Computed values

Task: estimate the rigid-ion Morse (force field) result for LiScO2 in P41212.
Answer: cell volume 216.1 Å³ and number of formula units Z 4

Task: estimate the r2SCAN meta-GGA result for ScRh2Sb in Fm-3m, #225.
Answer: cell volume (Z = 4) 264.3 Å³ and volume per atom 16.52 Å³

Task: estimate the DFT (PBE) result for CuF in P63mc.
Answer: cell volume (Z = 2) 47.88 Å³ and volume per atom 11.97 Å³

Task: estimate the r2SCAN meta-GGA result for Ti3NiBe3Al2 in P-62m, #189.
Answer: cell volume (9 atoms) 118.4 Å³